Calculated properties

At the r2SCAN meta-GGA level, substitutional Zr on the Ca site (Zr$_\text{Ca}$) (site 2 of 3) in tetragonal SrCa$_{5}$Mg$_{4}$ in #123 (1-in-20 replacement) shows an energy of substitution of 1.48 eV.
According to r²SCAN with HSE06 band edges, substitutional N on the O site (N$_\text{O}$) in cubic yttrium gallium garnet in #230 (remark: further charges may be stable) has a number of unpaired electrons (q = +3) of 2, a number of unpaired electrons (q = +2) of 1, a number of unpaired electrons (q = 0) of 1 and a number of unpaired electrons (q = -1) of 0.00.